DFT results

Ba2SrFeO6 (#225); r2SCAN+U; computed energy gap for the semiconducting spin direction: 2.07 eV
Mg3MnI8 (#166); r2SCAN+U+rVV10; magnitude of e²qQ/h at the Mn site: 0.216 MHz; highest NQR transition frequency for Mn: 0.063 MHz
C3H8INO2 (#14); HSE06 hybrid DFT; computed bandgap energy: 5.0 eV
La2MgBi4 (#115); r2SCAN+rVV10; modulus of rigidity: 24.6 GPa; Young's modulus E: 63.0 GPa; Poisson's ratio: 0.28; ρ: 8.29 g cm⁻³; bulk modulus under hydrostatic loading: 43.7 GPa; universal elastic anisotropy (AU): 1.6